{"formula": "ScHfCS", "sg": "P-3m1", "xc": "DFT (r2SCAN)", "electronic DOS at the Fermi energy [per eV per atom]": 0.22}
{"formula": "orthorhombic zinc germanium dinitride", "sg": "Pna2₁", "xc": "DFT (r2SCAN)", "remark": "signs depend on the cell's orientation", "electronic contribution to the Pockels coefficient r51 [pm/V]": 0.36, "electronic contribution to the Pockels coefficient r42 [pm/V]": 0.36, "electronic contribution to the Pockels coefficient r33 [pm/V]": -0.58, "electronic contribution to the Pockels coefficient r23 [pm/V]": 0.37, "electronic contribution to the Pockels coefficient r13 [pm/V]": 0.37}
{"formula": "RbRhS₂", "sg": "R3̄m", "xc": "PET-MAD-S 1.6 (machine-learned potential)", "lowest optical-branch frequency at the BZ center (negative for an imaginary mode) [cm-1]": 85.28, "orientation-averaged phonon thermal conductivity at 300 K [W/m·K]": 8.968, "lattice contribution to the thermal conductivity normal to the c axis at 300 K [W/m·K]": 11.14, "lattice thermal conductivity in the c direction at 300 K [W/m·K]": 4.620, "lattice thermal conductivity (κxx + κyy + κzz)/3 at 300 K with one isotope per element [W/m·K]": 9.131}
{"formula": "AcSbOSe2", "sg": "P4/nmm", "xc": "r2SCAN+rVV10", "E_f [eV per atom]": -1.86}
{"formula": "alpha-diterbium trisulfide", "case": "F_S center, 4c site at fractional coordinates (0.27, 0.25, 0.2), growth optimized for forming this defect", "xc": "r2SCAN with HSE06 band edges", "defect formation energy ΔHD,q (q = +1, EF = EV) [eV]": -1.16, "defect formation energy ΔHD,q (q = 0, EF = EV) [eV]": 0.14}
{"formula": "A15 W(110) on Sc₂O₃(110)", "xc": "r2SCAN+rVV10", "remark": "this method failed a lab check: work of separation", "W_sep [J/m^2]": 2.41}
{"formula": "TlGdP₄O₁₂", "sg": "C2/c", "xc": "DFT (r2SCAN)", "Gd local moment [Bohr magnetons]": 6.89}
{"formula": "SrAlVO₅", "sg": "C2/c", "case": "neutral Va_O center (3-fold site), 32-atom supercell", "xc": "DD-RSH-CAM", "computed largest gap near EF [eV]": 5.900, "computed energy separation between the highest filled and lowest empty states [eV]": 5.900, "net magnetic moment of the simulation cell (spin only) [Bohr magnetons]": 2, "maximum atom-resolved spin moment [Bohr magnetons]": 0.811}
{"formula": "ZnScAlSnN₄", "sg": "Pm", "xc": "WC", "orientationally averaged effective hole mass (harmonic average) [m_0]": 0.436}
{"formula": "Zr₀.₂₆₇Ti₀.₇₃₃S₃", "sg": "P2₁/m", "case": "random mixed crystal", "xc": "hybrid DFT (HSE06)", "computed VBM–CBM gap [eV]": 1.31}
{"formula": "CaAg₆Ge₂", "sg": "P4/mmm", "xc": "r2SCAN-L", "DOS near EF (about ±0.2 eV) [states/eV per atom]": 0.277}
{"formula": "calcium ferrite-type MgAl2O4", "sg": "Pnma", "case": "interstitial Al", "xc": "r2SCAN with HSE06 band edges", "remark": "further charges may be stable", "full width at half maximum of the emission band at 300 K for hole capture at charge +2 [eV]": 0.93}
{"formula": "Ta₅Ga₃", "sg": "I4/mcm", "xc": "DFT (r2SCAN)", "absorption cross section per particle volume (C_abs/V) for a small sphere immersed in water, 400 to 700 nm [μm²/μm³]": 11, "absorption cross section per particle volume (C_abs/V) for a small sphere immersed in water, 700 to 1350 nm [μm²/μm³]": 4.8}
{"formula": "Li₂InGaO₄", "sg": "I4̄", "case": "pressurized to 3 GPa", "xc": "hybrid DFT (HSE06)", "unit cell dimension a [angstrom]": 4.477, "cell length c [angstrom]": 9.124, "density ρ [g/cm^3]": 4.767, "mean nearest-neighbour (NN) spacing [angstrom]": 1.901, "minimum distance from O to its nearest neighbors [angstrom]": 1.848, "distance from O to its farthest first-shell neighbor [angstrom]": 2.041}
{"formula": "BaNiCo₃O₈", "sg": "R3̄m", "xc": "r2SCAN+U and HSE06", "low-frequency dielectric constant": 14.5}
{"formula": "ZnB2O4", "sg": "I-4", "case": "temperature: 300, mass of: Zn, mass: 10.8", "xc": "Boltzmann equation in r2SCAN, with Zn's mass set to 10.8", "relative coherence contribution to the lattice thermal conductivity at 300 K (BTE, r2SCAN, one element's mass changed) [%]": 0.34, "relative weight of four-phonon processes in the scattering of heat-conducting phonons at 300 K after changing the mass of one atomic species (r2SCAN Boltzmann transport) [%]": 3.1, "mean free path above which phonons carry half of the heat at 300 K (Boltzmann transport equation, r²SCAN, altered mass for one element) [nm]": 109.6, "a-axis lattice thermal conductivity κ_lat at 300 K with mass substitution on one element (r2SCAN, phonon BTE) [W/m·K]": 56.44, "b-axis lattice thermal conductivity at 300 K (BTE, r2SCAN) with the atomic mass of one element changed [W/m·K]": 56.44, "phonon thermal conductivity in the c direction at 300 K from the BTE with r2SCAN force constants and one element assigned a different mass [W/m·K]": 55.86}
{"formula": "SbAs₃Se₆", "sg": "P2₁/m", "case": "conduction-band electrons", "xc": "r2SCAN + SOC", "remark": "The undoped crystal's own electrons and holes change the coefficient by 10 μV/K or more up to 10¹⁸ per cm³ at 600 K and up to 10¹⁹ at 900 K, and the second set's often at heavier doping and lower temperature too. Those values hang on the gap, and on giving electrons and holes the same relaxation time. r2SCAN usually makes a gap too narrow. HSE06 gives these bands a gap of 0.91 eV", "Seebeck coefficient (1e+18 cm⁻³ doping, 900 K) [μV/K]": -252, "Seebeck coefficient (1e+19 cm⁻³ doping, 900 K) [μV/K]": -327, "Seebeck coefficient (1e+20 cm⁻³ doping, 900 K) [μV/K]": -168, "Seebeck coefficient (1e+21 cm⁻³ doping, 900 K) [μV/K]": -60}
{"formula": "PrEr₃S₆", "sg": "P2₁/m", "case": "at 300 kelvin", "xc": "DFT (r2SCAN)", "frequency at which the normalised accumulated lattice thermal conductivity for 100 nm crystallites reaches 50% [cm-1]": 58, "frequency at which the normalised accumulated lattice thermal conductivity for 100 nm crystallites reaches 90% [cm-1]": 115}
{"formula": "NaOsTeO6", "sg": "P312", "xc": "DFT (r2SCAN)", "E_f [eV per atom]": -1.27}
{"formula": "ZrTiPd", "sg": "P4/nmm", "xc": "DFT (r2SCAN)", "unit cell dimension a [angstrom]": 3.195, "cell length c [angstrom]": 10.57, "density ρ [g/cm^3]": 7.557, "mean nearest-neighbour (NN) spacing [angstrom]": 2.786}
{"formula": "AgIn6Sn", "sg": "P-1", "xc": "DFT (r2SCAN)", "real dielectric function ε1(633 nm)": -27, "ε″(633 nm)": 17}
{"formula": "PtNi2Al3", "sg": "Pmmm", "xc": "HISS", "DOS near EF (about ±0.4 eV) [states/eV per atom]": 0.279}
{"formula": "Ni₂Si(001) on AlF₃(011̄2)", "xc": "r2SCAN+rVV10", "minimum distance across the interface d_min [angstrom]": 1.95, "interface dipole potential [eV]": -1.09}
{"formula": "ScMn₃Ni₈", "sg": "P3m1", "case": "Co_Ni center (site 1 of 4), substitution level 1/24", "xc": "DFT (PBEsol)", "energy of substitution [eV]": 0.08}
{"formula": "Cu6ZnO8", "sg": "Fm-3m", "xc": "DFT (r2SCAN)", "net magnetic moment μ [μ_B/atom]": 0.13}
{"formula": "Y₆MnSn₂S₁₄", "sg": "P3", "xc": "r2SCAN shifted to the HSE06 gap", "computed absorption onset energy minus bandgap [eV]": 0.03, "direct absorption onset at α = 10 μm⁻¹ [eV]": 3.62, "589 nm absorption coefficient due to k-conserving transitions [per μm]": 0.00, "ideal solar conversion efficiency of a 0.5 micron thick PV cell without phonon-assisted absorption [%]": 10.2}
{"formula": "BPS4", "sg": "I222", "case": "Be on B's site, in the growth that favours it most", "xc": "r2SCAN+rVV10 with HSE06 band edges", "remark": "further charges may be stable", "midgap formation energy [eV]": 0.31}
{"formula": "Al₂BiAs", "sg": "I4̄2d", "xc": "r2SCAN+rVV10", "E_f [eV per atom]": -0.26}
{"formula": "HgZn₄S₃Te₂", "sg": "Cm", "case": "(0 1 0) face, 6.1 Å thin film", "xc": "hybrid DFT (HSE06)", "surface ionization potential [eV]": 6.09}
{"formula": "ordered Hf₀.₂₅Ti₀.₇₅O₂", "sg": "P1̄", "xc": "hybrid DFT (HSE06)", "computed VBM–CBM gap [eV]": 4.06}
{"formula": "NaMgAs(001) on top of ThOS(001)", "xc": "r2SCAN+rVV10 with HSE06 band edges", "VBO (film relative to the substrate) [eV]": 1.84, "CBO (film relative to the substrate) [eV]": 1.75}
{"formula": "PbI2 on Mo0.75W0.25S2", "xc": "r2SCAN+rVV10", "Eb [meV Å⁻²]": 11.81, "interlayer distance [angstrom]": 3.59, "interface dipole energy [eV]": -0.073}